Calculated properties

When TiTaSi [P4/nmm] is calculated with DFT-PBEsol, the lowest zone-center optical phonon frequency (negative if imaginary) is 134.9 cm^-1. When rhombohedral RbYS2(10-11) grown on orthorhombic ScAlN2(010) [wurtzite (10-10)] is calculated with r2SCAN+rVV10 with HSE06 band edges, the valence band discontinuity ΔEv (positive if higher in RbYS2) is -0.58 eV and the conduction band discontinuity ΔEc (positive if higher in RbYS2) is -1.57 eV. When PrAsS [Pnma] is calculated with DFT-r2SCAN, the ε1 at 633 nm is 11 and the imaginary part of the dielectric function at 633 nm is 11. When Sc2RhSn [P4/mmm] is calculated with DFT-r2SCAN, the Fermi-level density of states is 0.50 per eV per atom. When Rb2Ba3Cu2Sb2S10 [C2/m] is calculated with r2SCAN+rVV10 (remark: without LO-TO splitting), the top zone-centre optical mode is 419 cm^-1. We ran r2SCAN + SOC on CrRu2Ir5 [Fmm2] and found that its orbital moment of Cr for c-axis magnetisation is 0.079 μ_B and its local orbital moment on Cr for spin quantisation along the a axis is 0.054 μ_B. We ran r2SCAN with HSE06 band edges on H in an interstitial position (H_i) in MgSe2O5 [Pbcn] (Δμ at the growth limit of lowest defect ΔHf) and found that its defect formation energy with EF halfway between the VBM and CBM is 1.31 eV. We ran r2SCAN with HSE06 band edges on N on the O site (NO) in BaLa2ZnO5 [I4/mcm] (16l Wyckoff site, x = 0.15, y = 0.65, z = 0.37, chemical potential limit most favouring the defect) (remark: further charges may be stable) and found that its defect formation energy with EF halfway between the VBM and CBM is 1.97 eV. When DyCo3B2 [P6/mmm] is calculated with DFT-r2SCAN, the upper limit of the phonon spectrum is 648 cm^-1, the mean vibrational frequency is 309 cm^-1, the Debye characteristic temperature from the first moment of the phonon spectrum is 592 K, the width of the largest phonon bandgap is 44 cm^-1, the vibrational zero-point energy is 57.4 meV/atom and the isochoric specific heat capacity (298 K) is 0.337 J/(g K). We ran DFT (LDA) on PdPtGe [P4/nmm] and found that its cell volume per atom is 15 Å^3/atom. We ran DFT-r2SCAN on Pt3AgGa2 [P4/mmm] and found that its reflectance at 450 nm is 51 %, its reflectance at 550 nm is 52 %, its reflectance at 633 nm is 55 % and its reflectance at 650 nm is 56 %. When CrGe2F6 [C2/c] is calculated with r2SCAN + SOC, the MCA constant is 0.085 MJ/m³ and the E_MCA is 0.067 meV per magnetic atom.